First-principles data

- NbW2MoS8 in P3m1, no. 156: rVV10 volume of the unit cell 227.0 Å³, number of atoms in the cell 12
- La3Cu5 in Cmcm, no. 63: r²SCAN cell volume (Z = 4) 697.0 Å³
- Si2GeO6 in C222, no. 21: LDA unit cell volume 261.8 Å³, number of atoms in the cell 18
- Zr6NiS2 in P-62m, no. 189: r²SCAN unit-cell volume (Z = 1) 165.7 Å³, volume per atom 18.41 Å³
- Si2BP in I-42d, no. 122: r²SCAN volume of the conventional unit cell (Z = 4) 243.2 Å³, volume per atom 15.20 Å³
- CuRhAl2 in P4/mmm: LDA conventional cell volume 51.10 Å³, number of atoms in the cell 4
- bismuth selenobromide in Pnma, no. 62: r2SCAN+rVV10 volume of the conventional unit cell 358.8 Å³, number of atoms in the cell 12
- Fr4BiAsSb4 in Fmm2, no. 42: HSE06 unit cell volume (40 atoms) 2073 Å³, volume per atom 51.81 Å³